- SnGeHf2O8 [Cmm2]: DFT-PBE cell volume V (24 atoms) 288.0 Å³
- ZnLa₂PbO₆ [#148]: DFT-HSE06 cell volume V (hexagonal axes, Z = 3) 410.2 Å³